Calculated properties

According to r2SCAN, Cs5Au2O (Cmcm) has a conventional cell volume of 1709 Å³ and a number of atoms in the cell of 32.
At the r2SCAN level, PdAu (P4/nmm) shows a conventional cell volume (4 atoms) of 65.01 Å³.
At the SevenNet-l3i5 (machine-learned potential) level, BaSrNb2O6 (Fm-3m) shows a conventional cell volume (40 atoms) of 561.3 Å³ and a volume per atom of 14.03 Å³.
At the rVV10 level, C5N4 (R3c) shows a conventional cell volume (hexagonal axes) of 754.9 Å³ and a number of atoms in the cell of 54.
At the PBE level, Si (C2/m) shows a conventional cell volume (16 atoms) of 339.7 Å³.
According to vdW-DF, MoSn2S6 (C2/m) has a conventional cell volume of 438.5 Å³, a number of atoms in the cell of 18 and a volume per atom of 24.36 Å³.
According to r2SCAN+SOC, SiSn (P3m1) has a conventional cell volume of 546.8 Å³ and a number of formula units Z of 10.
According to PBEsol, Ta5Nb4 (I4/mmm) has a conventional cell volume (18 atoms) of 316.6 Å³.
According to HSE06, Nb5Al (Cmmm) has a conventional cell volume of 209.6 Å³ and a number of formula units Z of 2.
At the r2SCAN+rVV10 level, Tl2GeF6 (P-3m1) shows a conventional cell volume of 137.7 Å³, a number of atoms in the cell of 9 and a volume per atom of 15.30 Å³.
According to r2SCAN+rVV10, InNbO3 (R-3) has a conventional cell volume (hexagonal axes) of 504.3 Å³ and a number of formula units Z of 6.
At the PBEsol level, ZrFe3B2 (P6/mmm) shows a conventional cell volume (6 atoms) of 61.57 Å³.
According to PBEsol, Fr2Cs3NaH6 (Cm) has a conventional cell volume of 670.5 Å³ and a number of formula units Z of 2.
According to LDA, ZrPd2In (Fm-3m) has a conventional cell volume (16 atoms) of 270.6 Å³.
According to PBEsol, LiMoCrAl5 (P4/mmm) has a conventional cell volume of 112.1 Å³ and a number of formula units Z of 1.
According to r2SCAN+rVV10, CaAg2SnS4 (I-42m) has a conventional cell volume of 401.9 Å³ and a number of atoms in the cell of 16.
According to r2SCAN+rVV10, Fr2PaAt6 (Fm-3m) has a conventional cell volume of 1815 Å³ and a number of formula units Z of 4.
According to r2SCAN, BaCaCuGe (R3m) has a conventional cell volume (hexagonal axes) of 394.8 Å³, a number of atoms in the cell of 12 and a volume per atom of 32.90 Å³.
At the r2SCAN0 level, hexagonal La2O2S shows a conventional cell volume (Z = 1) of 98.60 Å³.
According to r2SCAN+rVV10, HfSnS3 (Pnma) has a conventional cell volume of 473.6 Å³ and a number of atoms in the cell of 20.
At the HSEsol level, SrCuAsF (P4/nmm) shows a conventional cell volume of 141.2 Å³ and a number of atoms in the cell of 8.
At the PBEsol level, PdAuSb (P4/nmm) shows a conventional cell volume (Z = 2) of 123.4 Å³.
At the PBEsol level, Sn5Ge (F222) shows a conventional cell volume of 610.4 Å³ and a number of formula units Z of 4.
At the r2SCAN level, Tl2Ti2O7 (P21/c) shows a conventional cell volume (Z = 4) of 528.0 Å³.
At the r2SCAN level, Li2RuO3 (C2/m) shows a conventional cell volume (24 atoms) of 208.8 Å³ and a volume per atom of 8.700 Å³.
At the PBEsol level, Co4Pd (C2/m) shows a conventional cell volume of 113.8 Å³, a number of formula units Z of 2 and a volume per atom of 11.38 Å³.
At the PET-OMAD-S (machine-learned potential) level, GaB3Sb2As2 (Cm) shows a conventional cell volume (16 atoms) of 283.0 Å³ and a volume per atom of 17.69 Å³.
At the r2SCAN level, LaF3 (Fm-3m) shows a conventional cell volume of 197.0 Å³ and a number of atoms in the cell of 16.
According to MACE-MPA-0+D3(BJ) (machine-learned potential), ScAlO3 (R32) has a conventional cell volume (hexagonal axes, Z = 6) of 303.7 Å³.
At the PBE+D3(BJ) level, Zr2Pt3Se10 (P-3m1) shows a conventional cell volume of 325.7 Å³ and a number of formula units Z of 1.
At the r2SCAN+rVV10 level, InGaS2 (R3m) shows a conventional cell volume (hexagonal axes) of 286.3 Å³, a number of atoms in the cell of 12 and a volume per atom of 23.86 Å³.
At the optB86b-vdW level, rock salt ScN shows a conventional cell volume of 90.64 Å³ and a number of atoms in the cell of 8.